1. Al2Se2Te (space group Immm): PBEsol lowest optical phonon at the zone centre (negative if imaginary) 13.60 cm⁻¹
2. Co2Pd3 (space group R-3m): r2SCAN reflectance (450 nm) 63 %, reflectance (550 nm) 70 %, reflectance (633 nm) 73 %, reflectance (650 nm) 73 %